Task: estimate the HSE06+BSE result for SrAl$_{2}$PtO$_{6}$ (R$\bar{3}$).
Answer: binding energy E$_{b}$ of the lowest-energy direct exciton 2.677 eV, excitation energy of the lowest-lying bright excitonic state 3.896 eV and strong-absorption onset (α = 10 μm⁻¹) 3.919 eV

Task: estimate the r²SCAN result for LuYO$_{3}$ (Pnma).
Answer: electron occupation of the 5d subshell per lutetium atom 1.2, normalized first moment of the occupied Lu 5d projected density of states about the VBM -2.71 eV, electron occupation of the 4f subshell per lutetium atom 14, normalized first moment of the occupied Lu 4f projected density of states about the VBM -1.44 eV, electron occupation of the 4d subshell per yttrium atom 1.2 and normalized first moment of the occupied Y 4d projected density of states about the VBM -2.53 eV

Q: What does r²SCAN+rVV10 give for cubic PbTiO$_{3}$ (110) on top of TlBiS$_{2}$ (10$\bar{1}$4), fit 2?
A: The W$_{sep}$ is 0.798 J/m2, the shortest nearest-neighbour distance across the interface is 2.24 angstrom and the interfacial dipole energy is -0.539 eV.

Task: estimate the HSE06 result for Al$_{2}$B$_{3}$As$_{3}$Sb$_{2}$ (Imm2) (pressurized to 16 GPa).
Answer: electronic density of states near the Fermi level (within about 0.2 eV) 0.147 states/eV per atom

Task: estimate the HSE06 result for Li$_{Cu}$ (site 1 of 4) in Cu$_{10}$Sn$_{3}$ (P6$_{3}$/m) (substituted fraction x = 1/20).
Answer: electronic density of states near the Fermi level (within about 0.4 eV) 0.173 states/eV per atom

Q: What does r²SCAN give for CoGa$_{2}$ (Fm$\bar{3}$m)?
A: The formation energy is -0.1 eV/atom.

Task: estimate the optPBE-vdW result for YBiO$_{2}$Te (P2$_{1}$/m).
Answer: reciprocal of the direction-averaged inverse hole effective mass 0.401 m_e

Task: estimate the r²SCAN+D3(BJ) result for SnTeHBr (R3m).
Answer: electronic density of states near the Fermi level (within about 0.2 eV) 0.317 states/eV per atom and mean carrier speed at the Fermi energy 7.591 10⁵ m/s

Q: What does r²SCAN give for Y$_{2}$MgCoC (P4/mmm)?
A: The modulus of elasticity in shear is 54.3 GPa, the modulus of elasticity in tension is 134 GPa, the Poisson ratio (ν) is 0.24, the crystal density is 4.75 g/cc, the bulk modulus under hydrostatic loading is 84.1 GPa and the universal elastic anisotropy index is 1.4.

Task: estimate the r²SCAN with HSE06 band edges result for N$_{O}$ in Ruddlesden-Popper dibarium stannate (I4/mmm) (4c (0, 0.5, 0)).
Answer: free-to-bound emission linewidth at 300 K (hole capture in charge state -1) 0.55 eV

Q: What does r²SCAN give for CaZn$_{11}$ (I4$_{1}$/amd)?
A: The (ρλ)_max (worst transport axis) is 26.8 ×10⁻¹⁶ Ω m².

Q: What does r²SCAN+rVV10 give for Ba$_{2}$YSb$_{2}$ (Ibam) (remark: metallic, and in good metals electrons carry most of the heat)?
A: The K/G is 2.96, the compressional wave velocity is 3.13 km/s, the shear wave velocity is 1.51 km/s, the Debye velocity is 1.70 km/s, the Debye temperature θ$_{D}$ is 147 K and the κ$_{L}$,min is 0.29 W/mK.